{"formula": "Cu3CoS4", "sg": "I-42m", "xc": "r2SCAN", "unscreened free-carrier plasma energy ħω_p [eV]": 4.13, "unscreened plasma energy (minimum over polarisation directions) [eV]": 4.04, "lowest plasmon energy ħω_pl [eV]": 3.34, "transparency window width above the plasmon energy [eV]": 0.00, "LSPR quality factor −ε′/ε″ (λ = 633 nm)": 0.39, "fraction of incident sunlight absorbed by an opaque specimen [%]": 45}
{"formula": "Zr₂Ta₂CoIrSi₄", "sg": "C222", "xc": "PBEsol+DMFT", "largest persistent d-electron local moment in the paramagnet [μB]": 0.506, "instantaneous d-shell moment (maximum over sites) [μB]": 1.481, "quasi-particle mass in units of the bare band mass": 1.221}
{"formula": "KNa2TlF6", "sg": "R3", "xc": "r2SCAN", "distance to the convex hull [meV/atom]": 24, "cohesive energy of the solid [eV per atom]": 3.65, "density [g cm⁻³]": 4.24, "E_form (SOC) [eV per atom]": -2.605}
{"formula": "TiV(001) slab", "sg": "P4/nmm", "case": "19.3 Å film", "xc": "HISS", "calculated band gap [eV]": 0.00}
{"formula": "vertical BiOI/In2Se3-oct heterostructure of monolayers", "xc": "r²SCAN+rVV10 with HSE06 band edges", "remark": "this method failed a lab check: barrier for holes", "Ev(bottom layer) - Ev(top layer) [eV]": -0.089}
{"formula": "LiHfPdIn", "sg": "F-43m", "xc": "PBEsol", "hole conductivity effective mass (directional harmonic mean) [m0]": 0.536, "isotropic shear modulus μ (Hill approximation) [GPa]": 66.16, "Young's modulus (Voigt–Reuss–Hill average) [GPa]": 167.9, "elastic modulus C11 [GPa]": 171.8, "elastic modulus C12 [GPa]": 96.08}
{"formula": "Ag₃NO₃Se", "sg": "R3c", "case": "cobalt dopant on a silver site (Co_{Ag}), 1 in 12", "xc": "PBEsol+DMFT", "largest persistent d-electron local moment in the paramagnet [μB]": 2.877, "instantaneous d-shell moment (maximum over sites) [μB]": 2.916}
{"formula": "AlN", "sg": "P4₂/mnm", "case": "magnesium dopant on an aluminum site (Mg_{Al})", "xc": "r²SCAN with HSE06 band edges", "remark": "further charges may be stable", "free-to-bound emission linewidth at 300 K (electron capture in charge state 0) [eV]": 0.58}
{"formula": "half-Heusler ZrCoSb", "sg": "F-43m", "xc": "r2SCAN", "εs": 26.3}
{"formula": "CuAl", "sg": "Pm-3m", "xc": "rSCAN", "density of states N(E) averaged over approximately EF ± 0.2 eV [states/eV per atom]": 0.290, "mean carrier speed at the Fermi energy [10⁵ m/s]": 9.085}
{"formula": "In2TeSe2", "sg": "C2/m", "case": "at 300 K", "xc": "r²SCAN+rVV10", "median velocity of phonons carrying heat along the worst-conducting direction [km s⁻¹]": 0.86, "median relaxation time τ of the heat carriers in the most thermally resistive direction [ps]": 20}
{"formula": "CuGaSnS₄", "sg": "I-4", "xc": "r²SCAN+rVV10", "κph,a (300 K, r2SCAN BTE) [W/(m K)]": 8.73, "lattice thermal cond. κ_latt ∥ b (T = 300 K, r2SCAN, Boltzmann eq.) [W/(m K)]": 8.73, "c-axis lattice thermal conductivity at 300 K from the Boltzmann transport equation with r2SCAN [W/(m K)]": 11.48, "phonon mean free path at 50% cumulative lattice thermal conductivity at 300 K (BTE, r2SCAN) [nm]": 129.1, "average lattice thermal conductivity κL at 300 K without isotope scattering (Boltzmann transport equation, r2SCAN) [W/(m K)]": 9.91, "proportion of heat-carrying phonon scattering due to four-phonon interactions in an r2SCAN BTE calculation at 300 K [%]": 16.5}